Calculated properties

With r2SCAN with HSE06 band edges, we obtain for a v_O center in orthorhombic calcium bismuth vanadium oxide (Ca2BiVO6) (Cmc2_1) (site multiplicity 8, Wyckoff letter b, coordinates 0.15, 0.5, 0.75) (remark: further charges may be stable) a zero-phonon line (ZPL) for hole capture at q = 0 of 2.23 eV, an E_rel (h⁺ capture at q = 0) of 0.87 eV, a mean phonon energy of the q → q + 1 hole-capture transition with q = 0 of 43 meV, a lower-bound estimate of the Huang–Rhys parameter S for hole trapping in charge state 0 of 20.4, a ΔEb (classical, nonradiative hole capture, q = 0) of 0.52 eV and a PL band maximum ħω_max for radiative capture of a VBM hole in charge state 0 of 1.35 eV. With r2SCAN+rVV10 with HSE06 band edges, we obtain for a V_Sr center in tetragonal ordered SrSe0.75S0.25 (P4/mmm) (site multiplicity 1, Wyckoff letter b, coordinates 0, 0, 0.5) a 0–0 transition energy for electron capture starting from charge state -1 of 2.14 eV, a relaxation energy for electron capture in charge state -1 of 0.52 eV, a mean phonon energy ħω for electron capture at q = -1 of 19 meV, a lower bound on the Huang–Rhys factor S for electron capture in charge state -1 of 27.2, a classical electron capture barrier for charge state -1 of 1.26 eV and a PL peak position for radiative electron capture by the -1 charge state of 1.62 eV.